Calculated properties

Q: What does r²SCAN give for hexagonal AlAuPd [P-62m]?
A: The energy above hull is 0.0 meV/atom, the cohesive energy is 4.33 eV/atom, the states at Fermi level is 0.18 per eV per atom, the unenhanced Sommerfeld coefficient is 1.26 mJ/(mol K²), the density is 11.87 g/cm³ and the formation energy with spin-orbit coupling is -0.630 eV/atom.

Q: What does PBEsol+DMFT give for LuCoH3 [Cmcm]?
A: The electronic heat capacity coefficient γ is 4.820 mJ/(mol K²).

Q: What does r²SCAN give for monoclinic La<sub>2</sub>Mg<sub>3</sub>Rh<sub>2</sub> [C2/m]?
A: The energy above hull is 25 meV/atom, the cohesive energy is 3.93 eV/atom, the states at Fermi level is 0.49 per eV per atom, the unenhanced Sommerfeld coefficient is 8.12 mJ/(mol K²) and the density is 5.76 g/cm³.

Q: What does r²SCAN give for tetragonal MnPd<sub>3</sub>Zn<sub>2</sub> [P4/mmm]?
A: The energy above hull is 2 meV/atom, the cohesive energy is 3.66 eV/atom, the states at Fermi level is 0.21 per eV per atom, the unenhanced Sommerfeld coefficient is 3.06 mJ/(mol K²) and the density is 9.84 g/cm³.

Task: estimate the r2SCAN, harmonic result for ZnInGaO4 [R3m].
Answer: vibrational entropy at 298 K by r2SCAN 136.5 J/(mol K), highest phonon at Γ without the LO shift by r2SCAN 648 cm⁻¹, most imaginary phonon (negative, or 0 if there is none) by r2SCAN 0 cm⁻¹, lowest optical phonon at Γ (negative if imaginary) by r2SCAN 90 cm⁻¹, mean phonon frequency by r2SCAN 346 cm⁻¹ and zero-point energy by r2SCAN 64.3 meV per atom

Task: estimate the r²SCAN result for monoclinic Nb<sub>2</sub>Te<sub>4</sub>Ti [C2/m].
Answer: energy above hull 5 meV/atom, cohesive energy 4.46 eV/atom, states at Fermi level 0.46 per eV per atom, unenhanced Sommerfeld coefficient 7.56 mJ/(mol K²), density 7.16 g/cm³ and formation energy with spin-orbit coupling -0.647 eV/atom

Q: What does r²SCAN give for ZrNbTc2 [P4/mmm]?
A: The energy above hull is 0.0 meV/atom, the cohesive energy is 6.59 eV/atom, the states at Fermi level is 0.69 per eV per atom, the unenhanced Sommerfeld coefficient is 6.56 mJ/(mol K²) and the density is 9.40 g/cm³.

Task: estimate the r²SCAN result for Cr5Pt3 [Cmmm].
Answer: energy above hull 23 meV/atom, cohesive energy 4.64 eV/atom, states at Fermi level 0.51 per eV per atom, unenhanced Sommerfeld coefficient 9.68 mJ/(mol K²), density 12.24 g/cm³ and formation energy with spin-orbit coupling -0.328 eV/atom

Task: estimate the r²SCAN result for orthorhombic BaPt<sub>2</sub>Sr [Amm2].
Answer: energy above hull 54 meV/atom, cohesive energy 4.64 eV/atom, states at Fermi level 0.10 per eV per atom, unenhanced Sommerfeld coefficient 0.96 mJ/(mol K²), density 9.11 g/cm³ and formation energy with spin-orbit coupling -0.785 eV/atom

Q: What does r²SCAN give for orthorhombic B<sub>5</sub>CuO<sub>10</sub>Tb [Ibam]?
A: The isochoric heat capacity (50 K) is 32 J/(mol K), the isochoric heat capacity (100 K) is 92 J/(mol K), the isochoric heat capacity (200 K) is 178 J/(mol K), the isochoric heat capacity (298 K) is 240 J/(mol K), the isochoric heat capacity (600 K) is 343 J/(mol K) and the isochoric heat capacity (1000 K) is 389 J/(mol K).

Task: estimate the r²SCAN result for orthorhombic Co<sub>3</sub>Dy<sub>2</sub>Si<sub>5</sub> [Ibam].
Answer: energy above hull 0.0 meV/atom, states at Fermi level 0.46 per eV per atom, unenhanced Sommerfeld coefficient 10.8 mJ/(mol K²), density 7.31 g/cm³ and net moment without 4f moments 0.61 μB per formula unit

Task: estimate the r²SCAN result for AgGa5Al4 [C2/m].
Answer: energy above hull 120 meV/atom, cohesive energy 3.03 eV/atom, states at Fermi level 0.33 per eV per atom, unenhanced Sommerfeld coefficient 7.8 mJ/(mol K²) and density 5.15 g/cm³

Q: What does PET-OMat, harmonic, on a structure that the potential relaxed and DFT didn't give for monoclinic O<sub>5</sub>PdRuY [P2<sub>1</sub>/c]?
A: The ratio of the lowest phonon gap's upper edge to its lower (1 if there is no gap) by a learned potential is 1.02, the zero-point energy by a learned potential is 59.7 meV per atom and the vibrational entropy at 298 K by a learned potential is 169.6 J/(mol K).

Task: estimate the PBEsol+DMFT result for B2 CoGa (-0.75% biaxial strain in the (111) plane).
Answer: electronic heat capacity coefficient γ 3.646 mJ/(mol K²)

Q: What does r²SCAN give for Ba3Au3Ga2 [Cmcm]?
A: The energy above hull is 83 meV/atom, the cohesive energy is 3.42 eV/atom, the states at Fermi level is 0.61 per eV per atom, the unenhanced Sommerfeld coefficient is 11.44 mJ/(mol K²), the density is 8.18 g/cm³ and the formation energy with spin-orbit coupling is -0.675 eV/atom.

Task: estimate the PBEsol, quasi-harmonic to first order, at constant pressure, with the electrons' part, if any result for CaTaN2 [R-3m].
Answer: heat capacity at constant pressure at 300 K by PBEsol 81.2 J/(mol K)